Calculated properties

Calculations on V2WMoS8 (P-6m2) with DFT-LDA (remark: doubtful) yield a unit-cell volume of 195.5 Å³, a number of formula units Z of 1 and a volume per atom of 16.29 Å³.
With DFT (PBE), we obtain for cubic Mg$_{7}$Hf (Fm$\bar{3}$m, cubic) a unit cell volume (Z = 4) of 720.2 Å³ and a volume per atom of 22.51 Å³.
Calculations on tetragonal ZrHg (P4/mmm, tetragonal) with r2SCAN meta-GGA yield a unit cell volume of 42.70 Å³ and a number of formula units Z of 1.
Calculations on LaPdSb (F-43m) with SCAN+rVV10 yield a volume of the unit cell of 310.2 Å³, a number of formula units Z of 4 and a volume per atom of 25.85 Å³.
Calculations on cubic Sr$_{2}$Ge (Fm$\bar{3}$m, cubic) with r2SCAN meta-GGA yield a volume of the conventional unit cell (Z = 4) of 447.0 Å³.
With r2SCAN meta-GGA, we obtain for monoclinic Dy$_{5}$(BO$_{3}$)$_{2}$F$_{9}$ (C2/c, monoclinic) a volume of the unit cell (88 atoms) of 1001 Å³ and a volume per atom of 11.37 Å³.
Calculations on GeSi3C3Sn (P3m1) with DFT (PBE) yield a volume of the unit cell of 114.7 Å³ and a number of atoms in the cell of 8.
Calculations on Bi (I4/mmm) with DFT (PBEsol) yield a unit cell volume (2 atoms) of 60.22 Å³ and a volume per atom of 30.11 Å³.